{"formula": "rhombohedral Ac2Cu2Se", "sg": "R-3m", "xc": "r²SCAN", "formation energy [eV per atom]": -1.0}
{"formula": "rhombohedral Ni11Bi3As10", "sg": "R-3m", "xc": "r²SCAN", "formation energy [eV per atom]": -0.2}